r²SCAN predicts that TcUK₂O₆ [P6̄m2] has a total spin moment of 0.00 μB/formula unit.

PBEsol+SOC gives Rh₂TbGe₂ [I4/mmm] (remark: other calculations of this phase find no net moment) a total spin moment of 5.84 μB/formula unit.

WC predicts that Mn5FeGe2 [Amm2] (remark: another spin order may be lower) has a total spin moment of 8.99 μB/formula unit.

r²SCAN predicts that Na₃PO₄ (tribasic sodium phosphate) [P2₁3] has a total spin moment of 0.00 μB/formula unit.

r²SCAN predicts that PbI2 [P63/mmc] has a total spin moment of 0.00 μB/formula unit.

r²SCAN predicts that Mn2Ni4GaSn [P4/mmm] has a total spin moment of 9.56 μB/formula unit.

r²SCAN predicts that Nb₂Zr₂Ca₃N₈ [C2] has a total spin moment of 0.00 μB/formula unit.

PBE+U predicts that Mn₃RhO₆ [P2₁/c] (remark: another spin order may be lower) has a total spin moment of 12.0 μB/formula unit.